Simulation summary

[PBEsol + SOC] LaMg2AuSn in I4mm: ħω_p = 3.2 eV, vF,rms = 0.47 ×10⁶ m/s, N(EF) for both spins = 0.43 per eV per atom, electron-phonon coupling strength = 0.32, transport e-ph coupling strength (λtr) = 0.29, energy below which phonons contribute 50% of the transport coupling constant λtr = 8.2 meV
[r2SCAN] tetragonal RhAuZn2 in P4/mmm, No. 123: ħω_p = 4.8 eV, vF,rms = 0.86 ×10⁶ m/s, logarithmic moment ωln of the Eliashberg function = 13 meV, λ-weighted rms phonon frequency √⟨ω²⟩ = 15 meV, product λ⟨ω²⟩ of electron-phonon coupling strength and mean-square phonon energy = 36 meV², energy below which phonons contribute 50% of the EPC constant λ = 13 meV
[PBEsol + SOC] hexagonal CaZnSn in P63mc, No. 186: ħω_p = 2.2 eV, vF,rms = 0.59 ×10⁶ m/s, logarithmic moment ωln of the Eliashberg function = 13 meV, λ-weighted rms phonon frequency √⟨ω²⟩ = 16 meV, product λ⟨ω²⟩ of electron-phonon coupling strength and mean-square phonon energy = 27 meV², energy below which phonons contribute 50% of the EPC constant λ = 13 meV
[r2SCAN] Ti3Ir2Ga3 in P-62m: ħω_p,a = 1.7 eV, ħω_p,c = 2.8 eV
[r2SCAN] hexagonal Hf3N in P6322, No. 182: ħω_p,a = 1.4 eV, ħω_p,c = 3.0 eV
[r2SCAN] rhombohedral Y4Rh9Ge5 in R-3m, No. 166: ħω_p,a = 2.4 eV, ħω_p,c = 5.0 eV
[r2SCAN] orthorhombic Y3MgRh3Zn2 in Amm2, No. 38: ħω_p = 3.6 eV, vF,rms = 0.47 ×10⁶ m/s, N(EF) for both spins = 0.44 per eV per atom, electron-phonon coupling strength = 0.37, transport e-ph coupling strength (λtr) = 0.39, energy below which phonons contribute 50% of the transport coupling constant λtr = 12 meV
[r2SCAN] Cu2PSe4 in I-42m: ħω_p = 2.4 eV, vF,rms = 0.21 ×10⁶ m/s, N(EF) for both spins = 1.12 per eV per atom, electron-phonon coupling strength = 0.55, transport e-ph coupling strength (λtr) = 0.56, energy below which phonons contribute 50% of the transport coupling constant λtr = 10 meV
[PBEsol + SOC] Rh6Sn5B2 in P-62m: ħω_p = 3.3 eV, vF,rms = 0.50 ×10⁶ m/s, N(EF) for both spins = 0.26 per eV per atom, electron-phonon coupling strength = 0.18, transport e-ph coupling strength (λtr) = 0.20, energy below which phonons contribute 50% of the transport coupling constant λtr = 16 meV
[r2SCAN] orthorhombic Y2Ni2Sn in Immm, No. 71: ħω_p,a = 4.1 eV, plasma frequency along the b axis = 2.9 eV, ħω_p,c = 3.8 eV
[r2SCAN] tetragonal LaAuSb2 in P4/nmm, No. 129: ħω_p = 4.5 eV, vF,rms = 0.97 ×10⁶ m/s, N(EF) for both spins = 0.22 per eV per atom, electron-phonon coupling strength = 0.41, transport e-ph coupling strength (λtr) = 0.74, energy below which phonons contribute 50% of the transport coupling constant λtr = 8.9 meV
[r2SCAN] orthorhombic LaZn4 in Cmcm, No. 63: ħω_p = 3.8 eV, vF,rms = 0.46 ×10⁶ m/s, logarithmic moment ωln of the Eliashberg function = 10 meV, λ-weighted rms phonon frequency √⟨ω²⟩ = 13 meV, product λ⟨ω²⟩ of electron-phonon coupling strength and mean-square phonon energy = 90 meV², energy below which phonons contribute 50% of the EPC constant λ = 11 meV
[r2SCAN] V3AlC2 in P63/mmc: ħω_p = 3.4 eV, vF,rms = 0.33 ×10⁶ m/s, N(EF) for both spins = 0.46 per eV per atom, electron-phonon coupling strength = 0.27, transport e-ph coupling strength (λtr) = 0.33, energy below which phonons contribute 50% of the transport coupling constant λtr = 39 meV
[PBEsol + SOC] hexagonal HfPtAl in P-62m, No. 189: ħω_p,a = 1.4 eV, ħω_p,c = 4.7 eV
[r2SCAN] orthorhombic W2NiB2 in Immm, No. 71: ħω_p = 3.5 eV, vF,rms = 0.40 ×10⁶ m/s, N(EF) for both spins = 0.31 per eV per atom, electron-phonon coupling strength = 0.27, transport e-ph coupling strength (λtr) = 0.30, energy below which phonons contribute 50% of the transport coupling constant λtr = 21 meV
[PBEsol + SOC] tetragonal HfNi2Si2 in I4/mmm, No. 139: ħω_p = 5.4 eV, vF,rms = 0.55 ×10⁶ m/s, N(EF) for both spins = 0.49 per eV per atom, electron-phonon coupling strength = 0.29, transport e-ph coupling strength (λtr) = 0.32, energy below which phonons contribute 50% of the transport coupling constant λtr = 16 meV
[PBEsol + SOC] Th3P4-type La3Te4: ħω_p = 2.1 eV, vF,rms = 0.23 ×10⁶ m/s, N(EF) for both spins = 0.95 per eV per atom, electron-phonon coupling strength = 0.65, transport e-ph coupling strength (λtr) = 0.65, energy below which phonons contribute 50% of the transport coupling constant λtr = 10 meV
[r2SCAN] orthorhombic LaNi2AsN in Cmcm, No. 63: ħω_p,a = 3.3 eV, plasma frequency along the b axis = 2.8 eV, ħω_p,c = 3.3 eV
[r2SCAN] orthorhombic La3SnTe2 in Immm, No. 71: ħω_p = 3.2 eV, vF,rms = 0.60 ×10⁶ m/s, logarithmic moment ωln of the Eliashberg function = 12 meV, λ-weighted rms phonon frequency √⟨ω²⟩ = 13 meV, product λ⟨ω²⟩ of electron-phonon coupling strength and mean-square phonon energy = 35 meV², energy below which phonons contribute 50% of the EPC constant λ = 14 meV
[r2SCAN] cubic MgPdSn in F-43m, No. 216: ħω_p = 7.6 eV, vF,rms = 1.05 ×10⁶ m/s, logarithmic moment ωln of the Eliashberg function = 13 meV, λ-weighted rms phonon frequency √⟨ω²⟩ = 16 meV, product λ⟨ω²⟩ of electron-phonon coupling strength and mean-square phonon energy = 89 meV², energy below which phonons contribute 50% of the EPC constant λ = 14 meV
[r2SCAN] ThTc2 in P63/mmc: ħω_p = 3.8 eV, vF,rms = 0.38 ×10⁶ m/s, logarithmic moment ωln of the Eliashberg function = 8.6 meV, λ-weighted rms phonon frequency √⟨ω²⟩ = 13 meV, product λ⟨ω²⟩ of electron-phonon coupling strength and mean-square phonon energy = 130 meV², energy below which phonons contribute 50% of the EPC constant λ = 9.3 meV
[r2SCAN] orthorhombic Zr3GaC in Cmcm, No. 63: ħω_p = 3.8 eV, vF,rms = 0.40 ×10⁶ m/s, N(EF) for both spins = 0.62 per eV per atom, electron-phonon coupling strength = 0.44, transport e-ph coupling strength (λtr) = 0.53, energy below which phonons contribute 50% of the transport coupling constant λtr = 19 meV
[r2SCAN] hexagonal BaZnSi in P63/mmc, No. 194: ħω_p = 2.1 eV, vF,rms = 0.47 ×10⁶ m/s, logarithmic moment ωln of the Eliashberg function = 15 meV, λ-weighted rms phonon frequency √⟨ω²⟩ = 20 meV, product λ⟨ω²⟩ of electron-phonon coupling strength and mean-square phonon energy = 86 meV², energy below which phonons contribute 50% of the EPC constant λ = 18 meV
[r2SCAN] B2 HfRu in Pm-3m, No. 221: ħω_p = 4.2 eV, vF,rms = 0.82 ×10⁶ m/s, logarithmic moment ωln of the Eliashberg function = 19 meV, λ-weighted rms phonon frequency √⟨ω²⟩ = 21 meV, product λ⟨ω²⟩ of electron-phonon coupling strength and mean-square phonon energy = 47 meV², energy below which phonons contribute 50% of the EPC constant λ = 22 meV
[r2SCAN] rhombohedral Zr5Al2C3 in R-3m, No. 166: ħω_p = 3.5 eV, vF,rms = 0.54 ×10⁶ m/s, logarithmic moment ωln of the Eliashberg function = 18 meV, λ-weighted rms phonon frequency √⟨ω²⟩ = 29 meV, product λ⟨ω²⟩ of electron-phonon coupling strength and mean-square phonon energy = 290 meV², energy below which phonons contribute 50% of the EPC constant λ = 16 meV